We ran a learned potential, harmonic, on a structure that the potential relaxed and DFT didn't on rhombohedral ordered K0.25Na2.75AlF6 (R3) and found that its zero-point energy by a learned potential is 53.8 meV per atom and its vibrational entropy at 298 K by a learned potential is 236 J/(mol K).